Q: What does revPBE give for rutile-type WO2?
A: The volume of the unit cell (6 atoms) is 68.24 Å³.

Q: What does MACE-MPA-0 (machine-learned potential) give for La2FeAl8 (space group P4/mmm)?
A: The volume of the unit cell is 217.2 Å³ and the number of formula units Z is 1.

Q: What does DFT-PBEsol give for Bi1 Ta5 (space group Cmmm)?
A: The volume of the unit cell (Z = 2) is 222.8 Å³.

Task: estimate the DFT (r2SCAN) result for Rh3TlPbS2 (space group R-3m).
Answer: volume of the unit cell (hexagonal axes, Z = 3) 398.2 Å³ and volume per atom 18.96 Å³

Task: estimate the DFT (r2SCAN) result for Au4 Be3 (space group P4/mmm).
Answer: volume of the unit cell (7 atoms) 97.93 Å³ and volume per atom 13.99 Å³

Task: estimate the vdW-DF-cx result for In2 Ni1 Pd1 Ti2 Zn2 (space group P-4m2).
Answer: volume of the unit cell (Z = 1) 125.7 Å³

Q: What does DFT-PBEsol give for Cl1 O4 Tl1 (space group F-43m)?
A: The volume of the unit cell is 429.7 Å³ and the number of atoms in the cell is 24.

Q: What does DFT (r2SCAN) give for ordered Mg0.5Zn0.5O (space group P3m1)?
A: The volume of the unit cell (4 atoms) is 47.28 Å³.

Task: estimate the DFT (r2SCAN) result for RaMgSbH (space group P3m1).
Answer: volume of the unit cell 109.6 Å³ and number of atoms in the cell 4

Task: estimate the DFT (r2SCAN) result for Cr2 La9 N18 Ti4 (space group C2/m).
Answer: volume of the unit cell (Z = 2) 943.1 Å³

Q: What does revPBE+D3 give for ferroelectric LiTaO3 (space group R3c)?
A: The volume of the unit cell (hexagonal axes, Z = 6) is 315.6 Å³ and the volume per atom is 10.52 Å³.

Q: What does DFT (r2SCAN) give for Bi1 Er1 O9 W2 (space group Pnma)?
A: The volume of the unit cell is 705.6 Å³ and the number of atoms in the cell is 52.

Task: estimate the r2SCAN+D3(BJ) result for MoSe2 (space group P21/m).
Answer: volume of the unit cell 251.2 Å³ and number of formula units Z 4

Task: estimate the DFT (LDA) result for ScAlTe3 (space group P3m1).
Answer: volume of the unit cell 149.4 Å³ and number of atoms in the cell 5

Task: estimate the DFT-PBEsol result for alpha-PbO2-type GeO2.
Answer: volume of the unit cell (Z = 4) 110.8 Å³

Task: estimate the PET-OMat-S (machine-learned potential) result for MgIr2In (space group P4/mmm).
Answer: volume of the unit cell 64.74 Å³, number of atoms in the cell 4 and volume per atom 16.19 Å³